Simulation summary

With r²SCAN, we obtain for Hf4C2SeS (P-6m2) an energy above hull of 2 meV/atom, a cohesive energy of 7.17 eV/atom, a states at Fermi level of 0.14 per eV per atom, an unenhanced Sommerfeld coefficient of 2.64 mJ/(mol K²), a density of 11.48 g/cm³ and a formation energy with spin-orbit coupling of -1.393 eV/atom.
Calculations on Mn3Pd3Pt2 (Cmmm) with r²SCAN yield an energy above hull of 6 meV/atom, a cohesive energy of 4.72 eV/atom, a states at Fermi level of 0.43 per eV per atom, an unenhanced Sommerfeld coefficient of 8.08 mJ/(mol K²), a density of 12.26 g/cm³ and a formation energy with spin-orbit coupling of -0.542 eV/atom.